r2SCAN+rVV10 shifted to the HSE06 gap gives C12H18O5 (space group P-1) an onset of direct absorption at 1 per μm of 4.44 eV, a theoretical onset above band gap of 0.01 eV, an onset of direct absorption at 10 per μm of 5.19 eV, a direct absorption at 589 nm of 0.00 per μm and an efficiency of an ideal solar cell 0.5 μm thick by direct absorption of 0.0 %.

r2SCAN+U+rVV10 shifted to the HSE06 gap predicts that NaSrMnBr5 (space group C2/c) has an onset of direct absorption at 1 per μm of 5.05 eV, a theoretical onset above band gap of 0.14 eV, an onset of direct absorption at 10 per μm of 5.59 eV, a direct absorption at 589 nm of 0.00 per μm and an efficiency of an ideal solar cell 0.5 μm thick by direct absorption of 0.0 %.

r2SCAN+rVV10 shifted to the HSE06 gap gives C12H12CdO6 (space group C222_1) an onset of direct absorption at 1 per μm of 3.47 eV, a theoretical onset above band gap of 0.16 eV, an onset of direct absorption at 10 per μm of 3.56 eV, a direct absorption at 589 nm of 0.00 per μm and an efficiency of an ideal solar cell 0.5 μm thick by direct absorption of 1.3 %.

r2SCAN+U+rVV10 shifted to the HSE06 gap predicts that Tl2CoCl4 (space group P21/m) has an onset of direct absorption at 1 per μm of 4.11 eV, a theoretical onset above band gap of 0.06 eV, an onset of direct absorption at 10 per μm of 5.19 eV, a direct absorption at 589 nm of 0.00 per μm and an efficiency of an ideal solar cell 0.5 μm thick by direct absorption of 0.0 %.